First-principles data

compound; symmetry; case; functional; total magnetic moment per cell [Bohr magnetons]; largest on-site spin moment [Bohr magnetons]
germanium disulphide; I4̄2d; Ge-site Au, substituted fraction x = 1/10; N12; 1; 0.112